Simulation summary

formula  symmetry  method  remark  net magnetic moment [μB per formula unit]
RbLiZnS2  I-4m2  r2SCAN  -  0.00
Gd2Co2Si5Ge  Amm2  PBEsol+SOC  another spin order may be lower  13.62
Cs2Sn2O3  Pnma  r2SCAN+rVV10  -  0.00
MgMnPt2N  P4/mmm  LDA  not the ground state  2.11
KAgBi  P-6m2  r2SCAN  -  0.00
TlIn3Br4  Amm2  optB86b-vdW  -  0.00
MnPdTe2  R3m  LDA  -  3.52
CuTi5Te10  Cm  r2SCAN  the magnetic order is undecided  1.16